Crystal, Symmetry, System, Theory, Remark, Result
orthorhombic Ca₃PdGe₃, "Cmcm, orthorhombic", -, r²SCAN, -, volume 22.5 Å³ per atom
tetragonal ordered AgGa₀.₅Al₀.₅S₂, "I4̄, tetragonal", "Ga_Ag center, site 2a at 0 0 0", r2SCAN with HSE06 band edges, further charges may be stable, transition level above valence band (+2/+1) 1.43 eV; transition level below conduction band (+2/+1) 1.28 eV; transition level above valence band (+1/0) 1.51 eV; transition level below conduction band (+1/0) 1.20 eV
triclinic AgTe₂Se₄, "P1̄, triclinic", -, r2SCAN+rVV10, -, reflectance (450 nm) 58 %; reflectance (550 nm) 57 %; reflectance (633 nm) 54 %; reflectance (650 nm) 54 %
cubic Mn₄P₆ON₁₂, "I4̄3m, cubic", -, r2SCAN and HSE06, -, highest polar longitudinal frequency 1157 cm-1
monoclinic Y(OH)₂Cl, "P2₁/m, monoclinic", -, r2SCAN+rVV10, -, mean electron mass 1.10 electron masses
rhombohedral Sc₂InC, "R3̄m, rhombohedral", -, r²SCAN, -, states at the Fermi level 0.27 per eV per atom
kesterite Ag₂ZnSiSe₄, -, -, HSE06, -, computed band gap 1.98 eV
rhombohedral SrAu₄Zn₂Al, "R3̄m, rhombohedral", -, r²SCAN, -, unscreened plasma energy of free electrons 5.97 eV; least unscreened plasma energy over polarisations 3.55 eV; lowest plasmon 11.65 eV; plasmonic quality −ε1/ε2 at 633 nm 0.39; sunlight absorbed by an opaque piece 27 %; daylight through a 10 nm film 21 %
orthorhombic Zr₃Rh₄Cu, "Pmmm, orthorhombic", -, r²SCAN, -, resistivity times mean free path along worst axis 23.5 ×10⁻¹⁶ Ω m²
tetragonal ordered Hf₀.₂Zr₀.₈Zn, "P4/mmm, tetragonal", +0.8% uniaxial strain along [100], HSEsol+SOC, -, density of states within about 0.2 eV of the Fermi level 0.187 states/eV per atom
rhombohedral CdAlAsSe, "R3m, rhombohedral", electrons, r2SCAN+SOC, -, "highest power factor over relaxation time (with a coefficient of at least 100 microvolt per K, 900 K) 7.0 ×10¹⁰ W/(m K² s)"
CsLiI2, P4/nmm, +1.5% uniaxial strain along [001], GAM, -, mean electronic relative permittivity 3.005; long-wavelength refractive index (mean over directions) 1.734; birefringence (extraordinary less ordinary index) -0.036